HfCu₃ in Pmmn, No. 59 by DFT (r2SCAN) => bulk modulus B_0 155 GPa
InAl2P3 in Cc, Mg on In's site by r²SCAN with HSE06 band edges => trap level E_t − E_v (0/−) 0.07 eV, trap depth E_c − E_t (0/−) 2.25 eV
Mg₅SSe₄ in Immm, No. 71, at 8 GPa by DFT (r2SCAN) => longest S bond length in the first coordination shell 2.622 Å, relative volume change -9.068 %
Y6GeSe2S3 in C2/m by DFT (r2SCAN) => 450 nm reflectance 24 %, 550 nm reflectance 23 %, 633 nm reflectance 18 %, 650 nm reflectance 19 %
HfCr₄Al in F-43m, No. 216 by DFT (r2SCAN) => 450 nm reflectance 53 %, 550 nm reflectance 54 %, 633 nm reflectance 53 %, 650 nm reflectance 53 %
La₃AgAu₃ in Imm2, No. 44 by DFT (r2SCAN) => La 5d PDOS at E_F (states/eV/La atom) 1.06, La 4f PDOS at E_F (states/eV/La atom) 0.12, Ag 4d PDOS at E_F (states/eV/Ag atom) 0.028, Au 5d PDOS at E_F (states/eV/Au atom) 0.043
orthorhombic perovskite magnesium titanium trioxide by GW (G₀W₀@HSE06) => onset energy of strong light absorption (abs. coeff. 10/μm) 4.775 eV, optical reflectivity at a wavelength of 589 nm 14.29 %, RI at 589 nm 2.215, k (589 nm) 0.000, RI at 193 nm 2.485, k (193 nm) 1.649 [experimental value: MgTiO3 (geikielite (hexagonal), R-3): refractive index 2.19 (mean index)]
amorphous SiO2/largely crystalline HfO2 with an oxide layer of 50% Sc and 50% W by DFT (r2SCAN) (remark: a learned potential made the glass) => V_th shift -0.121 V, increase in stack thickness 3.280 Å, ΔE per cation vs. crystalline oxide 0.094 eV
C₂H₃BF₄LiN in P2₁/c, No. 14 by r²SCAN+rVV10 => effective mass of electrons at an angle of 15° to [10−1] 4.0 m₀, electron m* (∥ b) 11 m₀, effective mass of electrons at an angle of 11° to [101] 38 m₀
Ta₂Co in I4/mcm, No. 140, As_Co center, 1 of 8 replaced by hybrid DFT (HSE06) => mean density of states in a window of roughly ±0.4 eV centred on E_F 0.606 states/eV per atom
Fe₃Ni₇ in C2/m, No. 12 by DFT (r2SCAN) => volume 11 Å³ per atom
La₂RhAu (001) in Amm2, No. 38, terminated by Au over La and, on the other side, terminated by Rh over La by DFT (r2SCAN) => avg. surface energy γ_s 0.83 J/m², average isotropic surface stress (positive = tensile) 0.9 N/m
Cr₂NiRh₅ in I4/mmm, No. 139 by r²SCAN + spin-orbit coupling => MAE/V 0.69 MJ/m³, magnetocrystalline anisotropy (MCA) 0.15 meV per magnetic atom, magnetocrystalline anisotropy field μ₀H_A 6.5 T, magnetic hardness parameter κ 3.47, upper limit of the energy product 14 kJ/m³, magnetic polarization J (spin only) 0.27 T
KTlGeS₃ in C2/m, No. 12 by r²SCAN+rVV10 => main component V_zz of the EFG tensor at K 1.38 ×10²¹ V/m², EFG asymmetry parameter η at the K site 0.35, unsigned quadrupole coupling constant (QCC) of K 2.02 MHz, highest nuclear quadrupole resonance frequency of potassium 1.03 MHz, main component V_zz of the EFG tensor at Tl -9.40 ×10²¹ V/m², EFG asymmetry parameter η at the Tl site 0.14
Li₃Ba₂TaN₄ in C2/c, No. 15 by DFT (r2SCAN) => highest phonon frequency ω_max 843 1/cm, highest zone-center longitudinal optical phonon frequency 839 1/cm, mean phonon frequency 321 1/cm, θ_D (from mean phonon frequency) 616 K, maximum phonon gap 100 1/cm, vibrational energy at 0 K 59.7 meV atom⁻¹
Sc₈Te in P-62m, No. 189 by DFT (r2SCAN) => volume 24 Å³ per atom